Computed values

Formula  Space group  Functional  Remark  Result
DyIr3Si2  Imma  r2SCAN meta-GGA  -  cell volume V 382.1 Å³; number of atoms in the cell 24; volume per atom 15.92 Å³
Cu2GaAlS4  I-4  DFT-LDA  -  volume of the conventional unit cell 284.8 Å³; number of atoms in the cell 16; volume per atom 17.80 Å³
AgSi₄  #69  SCC-DFTB (tight binding)  -  conventional cell volume 376.6 Å³; number of formula units Z 4
ordered In₀.₇₅Ga₀.₂₅Se  #8  rVV10  -  unit cell volume (32 atoms) 945.5 Å³
RbPuO₆Se  #1  r2SCAN+U  -  unit cell volume (Z = 1) 176.9 Å³
NiCoGeSi₃  #160  r2SCAN-L  -  unit-cell volume (hexagonal axes) 240.6 Å³; number of atoms in the cell 18
Ru₂CaGeAs  #107  r2SCAN meta-GGA  -  cell volume V 179.8 Å³; number of formula units Z 2
RuSr₂Se₄  #139  DFT-LDA  -  unit cell volume (Z = 2) 349.9 Å³
Na2AgAuS2  C2/c  DFT (PBEsol)  -  unit cell volume 538.8 Å³; number of formula units Z 4; volume per atom 22.45 Å³
BiBa₂Na₂Sb  #115  DFT (PBEsol)  -  unit cell volume 489.3 Å³; number of atoms in the cell 12
YLuO₃  #62  r2SCAN meta-GGA  -  unit cell volume (Z = 4) 269.4 Å³
PtNi₂CuO₅  #10  r2SCAN+U  -  unit cell volume 386.6 Å³; number of formula units Z 4; volume per atom 10.74 Å³
PtBe₅  #216  r2SCAN meta-GGA  -  volume of the conventional unit cell 212.1 Å³; number of formula units Z 4; volume per atom 8.835 Å³
MoTaHf₂C₄  #139  r2SCAN meta-GGA  -  volume of the conventional unit cell (16 atoms) 184.4 Å³
2H-SnS₂  #164  PET-OMAD-S+D3(BJ) (machine-learned potential)  doubtful: it relaxed to a cell whose proportions differ from the given one's by over 8%  volume of the unit cell (Z = 1) 63.00 Å³
γ-Ca₂GeO₄  -  r2SCAN0  -  volume of the unit cell 399.6 Å³; number of formula units Z 4; volume per atom 14.27 Å³